DFT results

orthorhombic Mg2Zn2SSe2Te [Amm2, No. 38] by MS2 -> hole mass (harmonic mean over directions) 0.352 m_e
monoclinic Au2AsPO8 [C2, No. 5] by GGA-PBEsol -> hole mass (harmonic mean over directions) 2.303 m_e, shear modulus (Hill average) 14.78 GPa, Young's modulus (Hill average) 37.66 GPa, highest zone-centre vibration of the computed cell 1007 cm⁻¹, energy of mixing from AuPO4 and AuAsO4 in the C2/c structure 4.889 meV/atom, Poisson's ratio (Hill average) 0.274
Ga2Y2BN5 [Imm2] by TASK (remark: doubtful) -> hole mass (harmonic mean over directions) 0.961 m_e
half-Heusler NbIrGe by AK13 (remark: doubtful) -> hole mass (harmonic mean over directions) 0.405 m_e
monoclinic Be2Sn2PAs3 [C2, No. 5] by DFT-LDA -> hole mass (harmonic mean over directions) 0.156 m_e
tetragonal MgZn4Te4Se [I-4, No. 82] by DFT-LDA -> hole mass (harmonic mean over directions) 0.227 m_e
tetragonal Cu2BiInSe4 [I-42m, No. 121] by DFT-LDA -> hole mass (harmonic mean over directions) 1.255 m_e
CO2-III by LMBJ -> hole mass (harmonic mean over directions) 5.234 m_e